Computed values

r²SCAN predicts that Er₂Ni₁₂As₇ (space group P6̄) has a formation energy relative to the convex hull of 0.0 meV per atom, a density of states at the Fermi energy of 0.52 per eV per atom, a Sommerfeld parameter γ from the bare DOS at E_F of 25.6 mJ/(mol K²) and a ρ_calc of 9.20 g/cm^3.